First-principles data

Calculations on In<sub>6</sub>CdBr<sub>8</sub> [#148] with r²SCAN+rVV10 yield a mean Bader charge on cadmium atoms of 1.07 e, a mean Bader charge on indium atoms of 0.72 e and a mean Bader charge on bromine atoms of -0.67 e. With r²SCAN+rVV10, we obtain for SrLaAuS3 [P21/m] a mean Bader charge on strontium atoms of 1.54 e, a mean Bader charge on lanthanum atoms of 1.89 e, a mean Bader charge on gold atoms of -0.02 e and a mean Bader charge on sulfur atoms of -1.14 e. Calculations on Mn<sub>2</sub>Cu<sub>3</sub>Sr<sub>4</sub>O<sub>4</sub>Se<sub>4</sub> [#21] with r²SCAN yield a mean Bader charge on strontium atoms of 1.52 e, a mean Bader charge on copper atoms of 0.33 e, a mean Bader charge on manganese atoms of 1.49 e, a mean Bader charge on oxygen atoms of -1.39 e and a mean Bader charge on selenium atoms of -1.12 e. Calculations on TaLi<sub>4</sub>O<sub>4</sub> [#87] with r²SCAN yield a mean Bader charge on lithium atoms of 0.89 e, a mean Bader charge on tantalum atoms of 2.30 e and a mean Bader charge on oxygen atoms of -1.47 e. Calculations on V<sub>4</sub>CuS<sub>8</sub> [#216] with r²SCAN yield a mean Bader charge on copper atoms of 0.64 e, a mean Bader charge on vanadium atoms of 1.57 e and a mean Bader charge on sulfur atoms of -0.86 e. With r²SCAN+rVV10, we obtain for YbNaCl<sub>4</sub> [#13] a mean Bader charge on sodium atoms of 0.89 e, a mean Bader charge on ytterbium atoms of 2.07 e and a mean Bader charge on chlorine atoms of -0.74 e. With r²SCAN+rVV10, we obtain for GaBa<sub>2</sub>SiP [#11] a mean Bader charge on barium atoms of 1.30 e, a mean Bader charge on gallium atoms of 0.03 e, a mean Bader charge on silicon atoms of -1.13 e and a mean Bader charge on phosphorus atoms of -1.50 e. Calculations on Fe<sub>2</sub>MgP<sub>2</sub> [#139] with r²SCAN yield a mean Bader charge on magnesium atoms of 1.67 e, a mean Bader charge on iron atoms of 0.09 e and a mean Bader charge on phosphorus atoms of -0.92 e. With r²SCAN+rVV10, we obtain for Th3P4-type Nd<sub>3</sub>Se<sub>4</sub> a mean Bader charge on neodymium atoms of 1.75 e and a mean Bader charge on selenium atoms of -1.31 e. Calculations on Sc<sub>8</sub>AsP<sub>3</sub>Te<sub>4</sub> [#166] with r²SCAN yield a mean Bader charge on scandium atoms of 1.63 e, a mean Bader charge on arsenic atoms of -1.85 e, a mean Bader charge on phosphorus atoms of -1.98 e and a mean Bader charge on tellurium atoms of -1.30 e. Calculations on SnZrCl<sub>6</sub> [#163] with r²SCAN+rVV10 yield a mean Bader charge on zirconium atoms of 2.42 e, a mean Bader charge on tin atoms of 1.39 e and a mean Bader charge on chlorine atoms of -0.64 e. With r²SCAN+rVV10, we obtain for C16H14OS [Pc] a mean Bader charge on carbon atoms of 0.01 e, a mean Bader charge on hydrogen atoms of 0.06 e, a mean Bader charge on oxygen atoms of -1.17 e and a mean Bader charge on sulfur atoms of 0.21 e. With r²SCAN+rVV10, we obtain for SrIn2Cl4 [C2/m] a mean Bader charge on strontium atoms of 1.62 e, a mean Bader charge on indium atoms of 0.78 e and a mean Bader charge on chlorine atoms of -0.80 e. Calculations on Ga<sub>2</sub>AgCsBr<sub>8</sub> [#147] with r²SCAN+rVV10 yield a mean Bader charge on cesium atoms of 0.87 e, a mean Bader charge on silver atoms of 0.55 e, a mean Bader charge on gallium atoms of 1.39 e and a mean Bader charge on bromine atoms of -0.53 e. With r²SCAN, we obtain for RuNi<sub>2</sub>Ta [#139] a mean Bader charge on tantalum atoms of 1.34 e, a mean Bader charge on nickel atoms of -0.34 e and a mean Bader charge on ruthenium atoms of -0.67 e. With r²SCAN, we obtain for Pt<sub>3</sub>Pd<sub>4</sub>Zr [#71] a mean Bader charge on zirconium atoms of 1.93 e, a mean Bader charge on palladium atoms of -0.08 e and a mean Bader charge on platinum atoms of -0.54 e.